Calculated properties

r²SCAN predicts that RhTa3 (space group P4/mmm) has a volume-normalised absorption cross-section of a small spherical particle in water over 400–700 nm of 14 μm²/μm³ and a volume-normalised absorption cross-section of a small spherical particle in water over 700–1350 nm of 3.5 μm²/μm³.
HSE06 + SOC gives In4GeSb2Te (space group I-42m) a σa/τ (undoped, 300 K) of 0.010 ×10¹⁸ per Ω m s, a σa/τ (undoped, 600 K) of 0.22 ×10¹⁸ per Ω m s, a σa/τ (undoped, 900 K) of 0.74 ×10¹⁸ per Ω m s, an undoped conductivity σ along lattice vector c divided by scattering time τ at 300 K of 0.0090 ×10¹⁸ per Ω m s, an undoped conductivity σ along lattice vector c divided by scattering time τ at 600 K of 0.20 ×10¹⁸ per Ω m s and an undoped conductivity σ along lattice vector c divided by scattering time τ at 900 K of 0.67 ×10¹⁸ per Ω m s.
HISS gives an Ir_Co center in CoSi (space group P2_1/c) (1 in every 16 substituted) a density of states within about 0.4 eV of the Fermi energy of 0.097 states/eV per atom.
HSEsol predicts that Ir5Re (space group Cmmm) has a lowest zone-center optical phonon frequency (negative if imaginary) of 102.2 cm⁻¹.
r2SCAN+rVV10 predicts that CaRh2Al2 (space group P4/nmm) has a density of states within about 0.2 eV of the Fermi energy of 0.346 states/eV per atom.
HSEsol predicts that the (110) face of Pt8V (space group I4/mmm) (slab thickness = 11.7 Å) (remark: doubtful: it includes the strain energy of another functional's geometry) has a γ_surf of 2.11 J/m2.
r²SCAN gives As2Pd2Pr (space group I4/mmm) a volume-normalised absorption cross-section of a small spherical particle in water over 400–700 nm of 19 μm²/μm³ and a volume-normalised absorption cross-section of a small spherical particle in water over 700–1350 nm of 6.2 μm²/μm³.
r²SCAN gives O7RuSnSr3 (space group I4mm) (remark: metallic, and in good metals electrons carry most of the heat) a B/G ratio of 1.85, a longitudinal sound velocity of 6.50 km s⁻¹, a transverse speed of sound of 3.64 km s⁻¹, a Debye sound velocity vD of 4.06 km s⁻¹, a Debye temperature TD of 505 K and a minimum lattice thermal conductivity of 1.3 W/mK.